a learned potential, on a structure that the potential relaxed and DFT didn't run on Ca4MnBN6 [I-42m] finished: MLIP-relaxed volume (no DFT relaxation) = 16.26 Å3/atom, ΔEf with both energy and relaxation from an ML potential instead of DFT = -0.444 eV/atom, ML-potential decomposition energy (negative if stable, structure relaxed by the potential and not by DFT) = 497 meV atom⁻¹